[r2SCAN+rVV10] C6H16Cu2F4N2O6P2 (space group P21/c): c-axis hole effective mass = 14 m_e
[DFT-r2SCAN] yttrium pentaphosphide (YP5) (space group P2_1/m): calculated band gap Eg = 0.35 eV